Calculated properties

LDA gives InAlAsSb (#160) a cell volume (hexagonal axes) of 334.8 Å³ and a number of atoms in the cell of 12. GGA-PBE predicts that rocksalt CsBr has a cell volume of 403.7 Å³, a number of formula units Z of 4 and a volume per atom of 50.46 Å³. LDA predicts that tetragonal EuTiO3 has a cell volume (Z = 4) of 224.2 Å³ and a volume per atom of 11.21 Å³. r2SCAN+rVV10 gives Pb2SbTe2Se (#6) a cell volume of 393.0 Å³ and a number of atoms in the cell of 12.